Crystal & Symmetry & System & Theory & Remark & Result \\
\hline
LuOI & No. 129 & at a temperature of 300 K & r²SCAN+rVV10 & - & lattice thermal conductivity (a) 6.9 W/(m K); lattice thermal conductivity (b) 6.9 W/(m K); lattice thermal conductivity (c) 0.57 W/(m K) \\
Zn$_3$MgS$_4$ & No. 215 & at a temperature of 300 K & r²SCAN & - & lattice thermal conductivity 19 W/(m K); isotopically pure lattice thermal conductivity 20 W/(m K); lattice thermal conductivity in 100 nm grains 6.5 W/(m K); lattice thermal diffusivity 10 mm²/s; isochoric heat capacity 1.82 MJ/(m³ K); heat capacity weighted anharmonic linewidth percent of frequency 1.3 \\
TaHoCa$_2$O$_6$ & No. 14 & at a temperature of 600 K & r²SCAN & - & lattice thermal conductivity 1.8 W/(m K); isotopically pure lattice thermal conductivity 1.8 W/(m K); lattice thermal conductivity in 100 nm grains 1.7 W/(m K); lattice thermal diffusivity 0.61 mm²/s; isochoric heat capacity 3.00 MJ/(m³ K); heat capacity weighted anharmonic linewidth percent of frequency 7.4 \\
PtCu$_2$Y$_2$SrBa$_2$O$_{10}$ & No. 12 & at a temperature of 300 K & r²SCAN & - & lattice thermal conductivity 3.8 W/(m K); isotopically pure lattice thermal conductivity 3.8 W/(m K); lattice thermal conductivity in 100 nm grains 2.8 W/(m K); lattice thermal diffusivity 1.6 mm²/s; isochoric heat capacity 2.44 MJ/(m³ K); heat capacity weighted anharmonic linewidth percent of frequency 2.0 \\
fluoborite (Mg$_3$BO$_3$F$_3$) & - & at a temperature of 600 K & r²SCAN & - & lattice thermal conductivity 6.3 W/(m K); isotopically pure lattice thermal conductivity 6.4 W/(m K); lattice thermal conductivity in 100 nm grains 5.4 W/(m K); lattice thermal diffusivity 1.8 mm²/s; isochoric heat capacity 3.56 MJ/(m³ K); heat capacity weighted anharmonic linewidth percent of frequency 2.4 \\
Mn2FeNbO6 & R3 & at 300 K & r²SCAN+U & - & lattice thermal conductivity 5.1 W/(m K); isotopically pure lattice thermal conductivity 5.1 W/(m K); lattice thermal conductivity in 100 nm grains 3.5 W/(m K); lattice thermal diffusivity 1.7 mm²/s; isochoric heat capacity 2.95 MJ/(m³ K); heat capacity weighted anharmonic linewidth percent of frequency 3.1 \\
Al$_2$AuCuO$_4$ & No. 187 & at a temperature of 300 K & r²SCAN & - & lattice thermal conductivity (a) 39 W/(m K); lattice thermal conductivity (b) 39 W/(m K); lattice thermal conductivity (c) 26 W/(m K) \\
Ti$_7$ZrN$_8$ & No. 225 & at a temperature of 600 K & r²SCAN & metallic, and in good metals electrons carry most of the heat; by r2SCAN, their part is 36 W/(m K) at 300 K; the lattice part leaves out scattering by electrons, so may be too high & lattice thermal conductivity 14 W/(m K); isotopically pure lattice thermal conductivity 15 W/(m K); lattice thermal conductivity in 100 nm grains 8.5 W/(m K); lattice thermal diffusivity 3.7 mm²/s; isochoric heat capacity 3.89 MJ/(m³ K); heat capacity weighted anharmonic linewidth percent of frequency 3.2 \\